DFT results

Cs2Ta4O11 (P-3m1) | r²SCAN | conventional cell volume 251.8 Å³ | number of formula units Z 1
Li6NO5I (F-43m) | r²SCAN+D3(BJ)-ATM | conventional cell volume (Z = 4) 553.2 Å³
ZrN (P63/mmc) | r²SCAN | conventional cell volume (Z = 4) 96.64 Å³ | volume per atom 12.08 Å³
Sn8Si7C (R3m) | PET-OMAD-S (machine-learned potential) | conventional cell volume (hexagonal axes) 1218 Å³ | number of formula units Z 3 | volume per atom 25.38 Å³
CaGa2O(BO3)2 (R32) | HSE | conventional cell volume (hexagonal axes, Z = 3) 497.2 Å³
hollandite KMo4O8 (I4/m) | r²SCAN | conventional cell volume (Z = 2) 292.2 Å³
HfZrAs (Pnma) | r²SCAN | conventional cell volume (Z = 4) 234.6 Å³
V2CAsP (P2/m) | HSE06+D3(BJ) | conventional cell volume 114.6 Å³ | number of atoms in the cell 10
Au4Bi2S (C2/m) | r²SCAN+rVV10 | conventional cell volume 3494 Å³ | number of formula units Z 22
SnSi3 (P-4m2) | PET-MAD-S 1.6 (machine-learned potential) | conventional cell volume 93.95 Å³ | number of formula units Z 1 | volume per atom 23.49 Å³
Na2LaBiTe2S2 (P2/m) | GGA-PBEsol | conventional cell volume (Z = 1) 232.8 Å³
ordered Mg0.5Cd0.5Te (R3m) | HSE06+D3 | conventional cell volume (hexagonal axes) 394.2 Å³ | number of atoms in the cell 12 | volume per atom 32.85 Å³
ClF5 (Pnma) | r²SCAN | conventional cell volume 344.9 Å³ | number of formula units Z 4
NiIn3 (P42/mnm) | GGA-PBEsol | conventional cell volume 330.6 Å³ | number of atoms in the cell 16
Ag3Sb4S8 (C2/m) | r²SCAN | conventional cell volume (Z = 2) 659.4 Å³
In5AsP4 (P4/mmm) | r²SCAN+rVV10 | conventional cell volume 222.8 Å³ | number of formula units Z 1 | volume per atom 22.28 Å³